First-principles data

Crystal; Symmetry; Theory; Remark; Result
I2O5; Fdd2; r2SCAN+D4; -; total magnetic moment 0.00 μB/formula unit
K2Ag2NpTe4; C2/m; r2SCAN+rVV10; -; total magnetic moment 0.00 μB per formula unit
Ti2ScN; Cmmm, No. 65; DFT (r2SCAN); -; total spin moment per formula unit 0.00 μB
NpHfN2; R-3m; DFT (r2SCAN); -; total spin moment per formula unit 0.00 μB
tetraarsenic trisulfide; Pnma, No. 62; HSE06+D3; -; magnetic moment 0.00 μB per formula unit
Mn3B; Cmcm, No. 63; DFT (r2SCAN); -; magnetic moment 0.00 μB per formula unit
Ti3W2C5; P-6m2, No. 187; DFT-PBEsol; -; total spin moment 0.31 μB/formula unit
PtSi2; Pa-3, No. 205; DFT-PBE; -; magnetic moment per formula unit 0.00 μB
Y2Te2S; C2/m; r2SCAN+rVV10; -; total magnetic moment 0.00 μB per formula unit
half-Heusler VRuSb; F-43m; r2SCAN+rVV10; -; net moment 0.00 μB/formula unit
Ti3ScC3; Pm-3m, No. 221; DFT (r2SCAN); -; total spin moment 0.00 μB/formula unit
Nb3Hf5; Pmmn, No. 59; DFT (r2SCAN); -; magnetic moment 0.00 μB per formula unit
Pt3Co2Fe; Cm, No. 8; DFT (r2SCAN); another spin order may be lower; total magnetic moment 7.81 μB per formula unit
HgAg2Th; Fm-3m, No. 225; DFT-PBEsol; -; net moment 0.00 μB/formula unit
K2BaYSe3I; P21/m; DFT (r2SCAN); -; magnetic moment per formula unit 0.00 μB
Be2GeSiAs4; I-4; r2SCAN+rVV10; -; net magnetic moment 0.00 μB per formula unit
Li3BeO(PO4); Pna21; DFT (r2SCAN); -; M_tot per f.u. 0.00 μ_B
cesium sodium scandium chloride; R-3m, No. 166; r2SCAN+rVV10; -; magnetic moment per formula unit 0.00 μB
K6Ta3Nb3O24B4; Pm, No. 6; DFT (r2SCAN); -; magnetic moment per formula unit 0.00 μB
Sc4IrGa12; Im-3m; DFT (r2SCAN); -; total magnetic moment per formula unit 0.00 μB
Cd2Au3K; Cmcm, No. 63; DFT (r2SCAN); -; magnetic moment 0.00 μB/formula unit
NbHf2CrN4; I-4m2, No. 119; hybrid DFT (HSE06); another spin order may be lower; M_tot per f.u. 3.56 μ_B
Cu3Au-type Pt3Mn; -; DFT (r2SCAN); -; total magnetic moment 4.61 μB/formula unit
Tc4ZrGe2; C2/m, No. 12; DFT (r2SCAN); -; net moment per formula unit 0.00 μB
TiCr3Cu2Se8; R-3m, No. 166; DFT (r2SCAN); the magnetic order is undecided; total magnetic moment 8.39 μB per formula unit
Ir5CrMo2; Amm2, No. 38; DFT (r2SCAN); -; net moment 0.00 μB/formula unit
MnNi3Rh4; Pmma; DFT (r2SCAN); -; net moment 5.13 μB/formula unit
FeCo3; Pm-3m; DFT-PBE; -; magnetic moment 7.46 μB/formula unit
nickel germanide; P2_13, No. 198; DFT (r2SCAN); -; magnetic moment per formula unit 0.00 μB
CaMo5O8; P21/c; hybrid DFT (HSE06); -; total spin moment per formula unit 0.00 μB
sodium perchlorate; F-43m, No. 216; PBE0; -; net magnetic moment 0.00 μB/formula unit
UO2Br; Cmcm, No. 63; rVV10; other calculations of this phase find no net moment; total spin moment 1.0 μB per formula unit